Computed values

At the r2SCANh level, HgGaO$_2$ (space group P2/m, no. 10) shows a magnetic moment per formula unit of 0.00 μB. At the DFT (r2SCAN) level, InTa$_3$N$_6$ (space group Pbca, no. 61) shows a total magnetic moment of 0.00 μB per formula unit. According to r2SCAN+rVV10, GeSiAs$_2$ (space group P6$_3$mc, no. 186) has a magnetic moment per formula unit of 0.00 μB. According to r2SCAN+rVV10, PNS$_2$ (space group C222$_1$, no. 20) has a net magnetisation of 0.00 μB per formula unit. At the r2SCAN+rVV10 level, Na$_5$InSe$_4$ (space group I222, no. 23) shows a total magnetic moment of 0.00 μB/formula unit. At the DFT-PBEsol level, Co$_4$Pd (space group P$\bar{3}$m1, no. 164) (remark: another spin order may be lower) shows a total magnetic moment per formula unit of 6.95 μB. At the SCAN+rVV10 level, TlNiGaF$_6$ (space group P312, no. 149) (remark: another spin order may be lower) shows a magnetic moment of 2.00 μB/formula unit. At the DFT (r2SCAN) level, Ti2W3As4 (space group P42/m) shows a magnetic moment per formula unit of 0.00 μB.